Calculated properties

BaCo2Al9 intermetallic in P6/mmm, #191; phonons alone in r2SCAN, at 300 K; electronic mean free path ℓ at T = 300 K calculated with r²SCAN: 24.7 nm
MgIr2Al intermetallic in P4/mmm, #123; phonons alone in r2SCAN, at 300 K; electronic mean free path ℓ at T = 300 K calculated with r²SCAN: 50.3 nm